First-principles data

r2SCAN+rVV10 run on Cs11RbO3 (Pmn21) finished: single-crystal elastic constant C44 = 0.7 GPa, single-crystal elastic constant C55 = 0.6 GPa, single-crystal elastic constant C66 = 0.9 GPa
r2SCAN run on monoclinic LaN6Y5 (C2/m) finished: single-crystal elastic constant C44 = 111 GPa, single-crystal elastic constant C55 = 112 GPa, single-crystal elastic constant C66 = 112 GPa, single-crystal elastic constant C15 = 1.9 GPa, single-crystal elastic constant C25 = -3.4 GPa, single-crystal elastic constant C35 = -0.7 GPa
r2SCAN run on monoclinic Pd5S2 (C2/c) finished: single-crystal elastic constant C44 = 40.5 GPa, single-crystal elastic constant C55 = 22.9 GPa, single-crystal elastic constant C66 = 17.8 GPa, single-crystal elastic constant C15 = 1.0 GPa, single-crystal elastic constant C25 = 14.2 GPa, single-crystal elastic constant C35 = 19.1 GPa
r2SCAN run on CuAuZn4 (C2/m) finished: single-crystal elastic constant C46 = -17.6 GPa
r2SCAN+rVV10 run on monoclinic Te6V2Zr (C2/m) finished: single-crystal elastic constant C11 = 43.0 GPa, single-crystal elastic constant C12 = 22.1 GPa, single-crystal elastic constant C13 = 18.5 GPa, single-crystal elastic constant C22 = 70.5 GPa, single-crystal elastic constant C23 = 16.1 GPa, single-crystal elastic constant C33 = 63.5 GPa
r2SCAN run on Sc2AuZn3 (Fmmm) finished: single-crystal elastic constant C44 = 66.9 GPa, single-crystal elastic constant C55 = 40.4 GPa, single-crystal elastic constant C66 = 41.5 GPa
r2SCAN+rVV10 run on TiNbSe4 (C2/m) finished: single-crystal elastic constant C46 = -17.6 GPa
r2SCAN run on hexagonal NScZr (P-6m2) finished: single-crystal elastic constant C11 = 291 GPa, single-crystal elastic constant C12 = 82.1 GPa, single-crystal elastic constant C13 = 41.5 GPa, single-crystal elastic constant C33 = 226 GPa, single-crystal elastic constant C44 = 34.5 GPa
r2SCAN run on Au3Zn2In2 (C2/m) (remark: elastically unstable) finished: single-crystal elastic constant C44 = 14.4 GPa, single-crystal elastic constant C55 = 17.9 GPa, single-crystal elastic constant C66 = 12.5 GPa, single-crystal elastic constant C15 = -9.7 GPa, single-crystal elastic constant C25 = -6.5 GPa, single-crystal elastic constant C35 = -15.4 GPa
r2SCAN+rVV10 run on monoclinic CrLiP2S6 (C2/c) finished: single-crystal elastic constant C11 = 83.8 GPa, single-crystal elastic constant C12 = 19.8 GPa, single-crystal elastic constant C13 = 7.9 GPa, single-crystal elastic constant C22 = 97.3 GPa, single-crystal elastic constant C23 = 5.8 GPa, single-crystal elastic constant C33 = 26.7 GPa
r2SCAN run on tetragonal AlMgPt2Sr (I-4m2) finished: single-crystal elastic constant C11 = 122 GPa, single-crystal elastic constant C12 = 61.8 GPa, single-crystal elastic constant C13 = 78.3 GPa, single-crystal elastic constant C33 = 140 GPa, single-crystal elastic constant C44 = 34.2 GPa, single-crystal elastic constant C66 = 33.2 GPa
r2SCAN+rVV10 run on SbI3Br2Cl6 (P-1) finished: single-crystal elastic constant C24 = 1.0 GPa, single-crystal elastic constant C25 = 2.1 GPa, single-crystal elastic constant C26 = -0.3 GPa, single-crystal elastic constant C34 = 3.5 GPa, single-crystal elastic constant C35 = 4.8 GPa, single-crystal elastic constant C36 = -1.7 GPa